Within TM, ZrTi3Pd2 (Amm2) is found to have a unit cell volume of 202.2 Å³ and a number of atoms in the cell of 12.
alpha-Hf2O9P2 (C2/m) was studied in r2SCAN, where its conventional cell volume equals 678.6 Å³ and its number of formula units Z equals 4.
Cu3KS2 (P-3m1) was studied in PET-OMAD-S (machine-learned potential), where its volume of the conventional unit cell equals 136.0 Å³ and its number of atoms in the cell equals 6.
C3Ge5 (P3m1) was studied in GFN1-xTB (tight binding), where its cell volume (8 atoms) equals 127.7 Å³.
S2Te (P-3m1) was studied in r2SCAN+rVV10, where its conventional cell volume (Z = 1) equals 73.62 Å³.
KNbSe2 (P63/mmc) was studied in optB88-vdW, where its volume of the unit cell (Z = 2) equals 185.7 Å³ and its volume per atom equals 23.22 Å³.
FeNbNi2 (I4/mmm) was studied in PBEsol, where its volume of the conventional unit cell (Z = 2) equals 96.07 Å³ and its volume per atom equals 12.01 Å³.
alpha-BiFeO3 was studied in vdW-DF2, where its unit cell volume (hexagonal axes) equals 409.2 Å³ and its number of atoms in the cell equals 30.
TeZn (P63mc) was studied in Stillinger-Weber (force field), where its unit cell volume equals 454.2 Å³ and its number of formula units Z equals 8.
Within r2SCAN, KO6PaU (Imma) is found to have a unit-cell volume (36 atoms) of 716.4 Å³.
CuLiO (I4/mmm) was studied in PBEsol, where its volume of the unit cell equals 268.9 Å³ and its number of atoms in the cell equals 24.
Within PBEsol, Ga6MgZr (Cm) is found to have a cell volume (48 atoms) of 818.2 Å³ and a volume per atom of 17.05 Å³.
Within r2SCAN+rVV10, CuMo6Se6 (C2/m) is found to have a unit cell volume of 544.7 Å³, a number of atoms in the cell of 26 and a volume per atom of 20.95 Å³.
Within r2SCAN, PbZnSe2 (C2/m) is found to have a unit cell volume (Z = 4) of 391.5 Å³.
Within r2SCAN, Ag8Al7WO16 (P-3m1) is found to have a unit cell volume (32 atoms) of 366.1 Å³ and a volume per atom of 11.44 Å³.
K3NaO (Pm-3m) was studied in r2SCAN, where its cell volume (Z = 1) equals 171.1 Å³.